Calculated properties

We ran r²SCAN with HSE06 band edges on a N<sub>O</sub> center in BaZn<sub>2</sub>Si<sub>2</sub>O<sub>7</sub> (Cmcm, no. 63) (site 8g at 0.19 0.97 0.25, in the growth that favours it most) and found that its formation energy with Fermi level at valence band top (charge +1) is 1.54 eV, its formation energy with Fermi level at valence band top (charge 0) is 2.40 eV and its formation energy with Fermi level at valence band top (charge -1) is 4.83 eV.